Computed values

| crystal | space group | case | theory | remark | result |
|---|---|---|---|---|---|
| LaYSc2Se4 | P2/m | - | r2SCAN | - | energy above the convex hull 47 meV atom⁻¹; crystal binding energy relative to isolated atoms 5.22 eV atom⁻¹; D(EF) 0.59 per eV per atom; band-structure Sommerfeld coefficient γ_band 11.04 mJ/(mol K²); ρ_calc 5.67 g/cm3 |
| tetragonal Co3 Fe1 Ga2 | #123 | - | r2SCAN | - | energy above the convex hull 25 meV atom⁻¹; crystal binding energy relative to isolated atoms 4.29 eV atom⁻¹; D(EF) 0.34 per eV per atom; band-structure Sommerfeld coefficient γ_band 4.74 mJ/(mol K²); ρ_calc 8.85 g/cm3 |
| hexagonal Nb3 S6 Y1 | #193 | - | r2SCAN | - | constant-volume heat capacity (Cv, 50 K) 31 J/(mol K); constant-volume heat capacity (Cv, 100 K) 99 J/(mol K); constant-volume heat capacity (Cv, 200 K) 185 J/(mol K); constant-volume heat capacity (Cv, 298 K) 216 J/(mol K); constant-volume heat capacity (Cv, 600 K) 241 J/(mol K); constant-volume heat capacity (Cv, 1000 K) 246 J/(mol K) |
| tetragonal Au2 Mg1 Zn1 | #119 | - | r2SCAN | - | energy above the convex hull 22 meV atom⁻¹; crystal binding energy relative to isolated atoms 2.92 eV atom⁻¹; D(EF) 0.19 per eV per atom; band-structure Sommerfeld coefficient γ_band 1.80 mJ/(mol K²); ρ_calc 12.25 g/cm3; formation enthalpy with spin-orbit coupling -0.424 eV atom⁻¹ |
| cubic Au1 Co4 Ta1 | #216 | - | PBEsol+DMFT | - | Sommerfeld coefficient γ 45.894 mJ/(mol K²) |
| monoclinic N1 S2 Sc6 | #14 | - | r2SCAN | - | energy above the convex hull 81 meV atom⁻¹; crystal binding energy relative to isolated atoms 5.23 eV atom⁻¹; D(EF) 0.75 per eV per atom; band-structure Sommerfeld coefficient γ_band 15.84 mJ/(mol K²); ρ_calc 3.56 g/cm3 |
| Ni2In3 with 4 of 12 In atoms replaced by Sn | - | - | r2SCAN | - | relative volume of formation -12.35 %; formation enthalpy -0.2008 eV/atom; E_hull (compound itself excluded from the hull) 0.0259 eV/atom |
| hexagonal Ag1 Ga3 Zn3 | #176 | - | r2SCAN | - | energy above the convex hull 120 meV atom⁻¹; crystal binding energy relative to isolated atoms 2.16 eV atom⁻¹; D(EF) 0.32 per eV per atom; band-structure Sommerfeld coefficient γ_band 5.32 mJ/(mol K²); ρ_calc 7.41 g/cm3 |
| orthorhombic B5 Ge1 Ni12 | #71 | - | r2SCAN | - | energy above the convex hull 35 meV atom⁻¹; crystal binding energy relative to isolated atoms 5.29 eV atom⁻¹; D(EF) 0.51 per eV per atom; band-structure Sommerfeld coefficient γ_band 21.8 mJ/(mol K²); ρ_calc 8.35 g/cm3 |
| tetragonal Ni3 Se4 V1 | #111 | +2% equibiaxial strain in (001) | PBEsol+DMFT | - | Sommerfeld coefficient γ 43.912 mJ/(mol K²) |
| HZO glass (Zr:Hf = 92:8) | - | - | r2SCAN+rVV10 | a learned potential made the glass | phonon entropy at 300 K 2.26 k_B per atom; phonon zero-point energy 68.2 meV atom⁻¹ |
| CrSn2 | I4/mmm | - | PBEsol+DMFT | - | Sommerfeld coefficient γ 25.335 mJ/(mol K²) |